Computed values

r2SCANh predicts that Sr<sub>16</sub>Ge<sub>7</sub>O<sub>28</sub>(CO<sub>4</sub>) (space group P1) has a magnetic moment of 0.00 μB/formula unit.
MS-PBEl predicts that intermetallic Co<sub>2</sub>PtIr<sub>2</sub>Al<sub>3</sub> (space group Pmm2) (remark: another spin order may be lower) has a magnetic moment per formula unit of 1.55 μB.
r2SCAN+rVV10 gives Ta<sub>2</sub>O<sub>5</sub>(CO<sub>2</sub>) (space group P2<sub>1</sub>/c) a total spin moment per formula unit of 0.00 μB.
r2SCAN gives barium nickel gallium fluoride (BaNiGaF<sub>7</sub>) (space group C2/c) (remark: another spin order may be lower) a magnetic moment per formula unit of 2.0 μB.